First-principles data

Formula	Symmetry	Case	Functional	Remark	Result
CrNi₄	I4/m	-	TM	-	cell volume per atom 10.4 A^3/atom
Cu3Ti-type Cu₃Sn	-	+0.8% biaxial strain in the (001) plane	r2SCAN	-	longest Sn bond length in the first coordination shell 2.767 angstrom; relative change in the (001) interplanar spacing -1.024 %
Li₃Co₂GaO₆	C2/m	-	r2SCAN+U	-	incompressibility 155 GPa
HfV₂S₄Se₂	P3̄m1	-	r2SCAN+D3(BJ)	-	calculated band gap 0.00 eV
Pb₅Zr₃Ti₂O₁₅	Cm	-	r2SCAN	signs depend on the cell's orientation	Pockels tensor component r23 3.15 pm/V; Pockels tensor component r11 2.40 pm/V; Pockels tensor component r31 0.56 pm/V; Pockels tensor component r53 -0.13 pm/V
ScCoH3	Cmcm	(100) surface, 6.9 Å film	HSE06	-	surface IP 3.52 eV
FrGaO₂	Ima2	-	HSE06	-	calculated band gap 4.51 eV
YBiS₃	P2₁/m	conduction electrons	r2SCAN with spin–orbit coupling	-	maximum S²σ/τ at 300 K 9.7 ×10¹⁰ W/(m K² s); maximum S²σ/τ at 600 K 22 ×10¹⁰ W/(m K² s); maximum S²σ/τ at 900 K 31 ×10¹⁰ W/(m K² s)
Sr₇H₁₂Br₂	P6̄	conduction electrons	r2SCAN with spin–orbit coupling	-	thermoelectric power at 600 K and a carrier density of 1e+18 cm⁻³ -767 μV/K; thermoelectric power at 600 K and a carrier density of 1e+19 cm⁻³ -569 μV/K; thermoelectric power at 600 K and a carrier density of 1e+20 cm⁻³ -372 μV/K; thermoelectric power at 600 K and a carrier density of 1e+21 cm⁻³ -186 μV/K
Si (111) contacted by NiSi₂, with As segregation	-	-	r2SCAN	-	interface energy E_int 0.36 J m⁻²
Pt2ZnB	Imma	-	PBEsol	-	heat of formation -0.13 eV/atom
chalcopyrite MgSiAs₂	-	point defect Va_As	r2SCAN with HSE06 band edges	-	(3+/2+) defect level above the top of the valence band 0.04 eV; (3+/2+) defect level below the bottom of the conduction band 1.77 eV; (2+/+) defect level above the top of the valence band 0.08 eV; (2+/+) defect level below the bottom of the conduction band 1.73 eV; (+/0) defect level above the top of the valence band 0.68 eV; (+/0) defect level below the bottom of the conduction band 1.12 eV
HfTiO₄	I4̄m2	conduction electrons	HSE06 with spin–orbit coupling	-	maximum S²σ/τ at 300 K 9.6 ×10¹⁰ W/(m K² s); maximum S²σ/τ at 600 K 21 ×10¹⁰ W/(m K² s); maximum S²σ/τ at 900 K 30 ×10¹⁰ W/(m K² s)
P6̄m2 GaSe (0001) grown on P6₃/mmc WSe₂ (0001)	-	-	r2SCAN+rVV10 with HSE06 band edges	-	valence-band edge of GaSe above that of WSe₂ -0.354 eV; conduction-band edge of GaSe above that of WSe₂ 0.0112 eV
Y₂AlF₉	P3̄m1	-	r2SCAN shifted to the HSE06 gap	-	direct optical absorption onset E_onset at 1 μm⁻¹ 10.02 eV; calculated absorption edge offset above Eg 0.65 eV; direct optical absorption onset E_onset at 10 μm⁻¹ 10.40 eV; direct-transition absorption coefficient α(589 nm) 0.00 per μm; ideal solar cell efficiency η (thickness L = 0.5 μm, direct absorption) 0.0 %
α-Ti₃C₂Si	-	-	r2SCAN	-	mean density of states in a window of roughly ±0.4 eV centred on EF 0.302 states/eV per atom
a-Sn–Ge–Te–Se (11 at.% Sn, 12 at.% Ge, 39 at.% Te and 38 at.% Se)	-	-	r2SCAN+rVV10	a learned potential made the glass; its conductivities tend to be high	300 K min. thermal conductivity (Cahill-Pohl) 0.25 W/m-K; Cahill–Pohl κ_min(T → ∞) 0.25 W/m-K; longitudinal elastic wave speed 2.24 km s⁻¹; transverse sound velocity vt 1.19 km s⁻¹
NdHo3S6	P21/m	-	r2SCAN	-	electron effective mass along b 0.41 m₀; effective mass of electrons at an angle of 10° to the normal of the ab plane 0.91 m₀; electron effective mass at 10° from the a axis 1.5 m₀
BaMn(SeO₄)₂	R3̄	at 600 K	r2SCAN+U	-	wavenumber below which modes carry 50% of the heat in a polycrystal with 100 nm grains 54 cm^-1; wavenumber below which modes carry 90% of the heat in a polycrystal with 100 nm grains 173 cm^-1
CePu2N4	Fd-3m	-	r2SCAN	-	VB1–VB2 splitting in the spin channel of the VBM 0.05 eV
C₁₀H₂₄ClGaN₂O₂	P1̄	-	r2SCAN+rVV10	-	energy above the ground-state hull 130 meV/atom; cohesive energy (E_coh) 4.14 eV/atom; density ρ 1.52 g/cm³
HfZrC	Imma	spin-orbit: if heavy	the bands' velocities (r2SCAN, with PBEsol's spin-orbit correction)	-	Drude plasma frequency from r2SCAN, SOC-corrected where applicable 2.83 eV
half-Heusler LiMgP	-	-	a learned potential, Reuss's bound at 300 K, on a structure that the potential relaxed and DFT didn't	-	Reuss bulk modulus at 300 K from a machine-learning interatomic potential 55.5 GPa
a-Si₃N₄	-	point defect Sn_Si, mean over sites	HSE06	this method failed its lab check in oxides; a learned potential made the glass; the carrier often lies away from the defect	(+/0) defect level above the top of the valence band 0.37 eV; (+/0) defect level below the bottom of the conduction band 3.84 eV
PtBe₂Al	Fm3̄m	-	r2SCAN	-	density ρ 8.88 g/cm³; energy relative to competing phases 238 meV/atom; cohesive energy (E_coh) 4.69 eV/atom; density of states at the Fermi level 0.21 per eV per atom
Ni₂AgIn₂	P3m1	-	r2SCAN+rVV10	-	mean density of states in a window of roughly ±0.2 eV centred on EF 0.553 states/eV per atom
LaAu₅S₄	P1̄	-	HSE06	-	calculated direct band gap 1.77 eV; calculated band gap in the presence of spin-orbit coupling 1.51 eV; calculated lowest direct bandgap including spin-orbit interaction 1.66 eV
Li2CaGeO4	I-42m	Li on Ge's site, in the growth that favours it most	r2SCAN with HSE06 band edges	-	defect formation energy E^f for a mid-gap Fermi level 2.69 eV
YIn	Pnma	-	r2SCAN	-	450 nm reflectance 51 %; 550 nm reflectance 56 %; 633 nm reflectance 58 %; 650 nm reflectance 58 %
tetragonal TlInSe₂	I4/mcm	conduction electrons	r2SCAN with spin–orbit coupling	The undoped crystal's own electrons and holes change the coefficient by 10 μV/K or more up to 10¹⁸ per cm³ at 900 K, and the second set's often at heavier doping and lower temperature too. Those values hang on the gap, and on giving electrons and holes the same relaxation time. r2SCAN usually makes a gap too narrow. HSE06 gives these bands a gap of 0.89 eV	maximum S²σ/τ at 300 K 3.5 ×10¹⁰ W/(m K² s); maximum S²σ/τ at 600 K 12 ×10¹⁰ W/(m K² s); maximum S²σ/τ at 900 K 23 ×10¹⁰ W/(m K² s)
Cmcm Nb2B3(010) on C2/m In2Si2O7(010)	-	-	r2SCAN+rVV10	this method failed a lab check: work of separation	work of separation 2.91 J m⁻²
BaMgCdF₆	Imma	-	r2SCAN	-	cell volume per atom 14.2 A^3/atom